CuAgSb2N4 (space group I-4, tetragonal) by SOGGA => volume of the unit cell 224.0 Å³, number of formula units Z 2
Bi4As (space group I4/mmm, tetragonal) by DFT (PBE) => unit cell volume 295.7 Å³, number of atoms in the cell 10
Sn2Si3GeSe12 (space group P1, triclinic) by HSE06 hybrid DFT => volume of the unit cell 516.3 Å³, number of atoms in the cell 18
MgY4Zn2Al (space group R-3m) by DFT (PBEsol) => cell volume (hexagonal axes, 24 atoms) 557.2 Å³
LiAlO2 (space group Pna21, orthorhombic) by r2SCAN meta-GGA => unit cell volume 161.0 Å³, number of formula units Z 4
TaW (space group Pm-3m) by r2SCAN meta-GGA => volume of the conventional unit cell (2 atoms) 33.60 Å³, volume per atom 16.80 Å³
CsHg2GaS4 (space group I-42m, tetragonal) by r2SCAN+rVV10 => unit cell volume 409.9 Å³, number of atoms in the cell 16
ordered Hg0.25Zn0.75Sb2 (space group P21, monoclinic) by r2SCAN+rVV10 => cell volume 760.1 Å³, number of atoms in the cell 24
Sc5Co4Pd (space group P4/mmm, tetragonal) by r2SCAN meta-GGA => unit cell volume (Z = 1) 155.3 Å³
Li4Mn3AlO8 (space group C2, monoclinic) by PBE+U => cell volume V (32 atoms) 295.7 Å³
Cs2ZnGe3Te8 (space group P212121, orthorhombic) by MS2 => cell volume 2080 Å³, number of formula units Z 4
SnSiO4 (space group R-3m, rhombohedral) by SevenNet-0 (machine-learned potential) => unit-cell volume (hexagonal axes) 822.6 Å³, number of formula units Z 6, volume per atom 22.85 Å³
ZrSe2Cl2 (space group P-1, triclinic) by PET-OMAD-S+D3(BJ) (machine-learned potential) => unit cell volume (10 atoms) 230.7 Å³
Na2SiMoN4 (space group I-4, tetragonal) by r2SCAN meta-GGA => volume of the conventional unit cell (Z = 2) 215.7 Å³, volume per atom 13.48 Å³
ZnGa2SnP4 (space group I-4, tetragonal) by HSE06+D3 => volume of the conventional unit cell (Z = 2) 332.0 Å³
SnPt2SeS2 (space group C2/m) by r2SCAN meta-GGA => unit cell volume 507.3 Å³, number of formula units Z 4
α-BeH2 (space group Ibam) by r2SCANh => unit cell volume (36 atoms) 280.1 Å³, volume per atom 7.780 Å³
MnFePdNi (space group P4mm) by DFT-LDA (remark: doubtful: it relaxed to a cell whose proportions differ from the given one's by over 8%) => unit cell volume 45.93 Å³, number of atoms in the cell 4
Zr2AlC MAX phase (space group P63/mmc) by r2SCAN meta-GGA => conventional cell volume (Z = 2) 139.1 Å³
Ti7Pd11In2 (space group P4/mmm, tetragonal) by r2SCAN meta-GGA => volume of the conventional unit cell (Z = 4) 1276 Å³
PtHg (space group P4/mmm) by r2SCAN meta-GGA => unit cell volume (2 atoms) 35.18 Å³
YZrRu2 (space group P4/mmm) by r2SCAN meta-GGA => volume of the unit cell 73.20 Å³, number of formula units Z 1, volume per atom 18.30 Å³
Ba2SrAs2 (space group P-3m1, trigonal) by WC => volume of the conventional unit cell 177.0 Å³, number of atoms in the cell 5
WC-type OsB by optB88-vdW => cell volume (2 atoms) 21.17 Å³
TaW3Si8 (space group Cmmm) by DFT (PBEsol) => unit cell volume 327.7 Å³, number of atoms in the cell 24, volume per atom 13.65 Å³
TaCu3 (space group Fm-3m) by TM => unit-cell volume (Z = 4) 206.2 Å³
In6P2As3Sb (space group P-4m2, tetragonal) by GFN1-xTB (tight binding) => unit cell volume 341.8 Å³, number of atoms in the cell 12
HfSnO4 (space group P-4m2, tetragonal) by SevenNet-l3i5 (machine-learned potential) => volume of the conventional unit cell 70.11 Å³, number of atoms in the cell 6
colquiriite LiCaAlF6 by HSE06+D3 => unit-cell volume (Z = 2) 205.4 Å³
Y5Si4 (space group P21/c, monoclinic) by r2SCAN meta-GGA => unit cell volume (36 atoms) 846.7 Å³
perovskite CsCdF3 by revPBE+D3 => volume of the conventional unit cell 97.50 Å³, number of atoms in the cell 5
delta-AuSn (space group P63/mmc) by PBE+D3(BJ) => unit cell volume (Z = 2) 92.45 Å³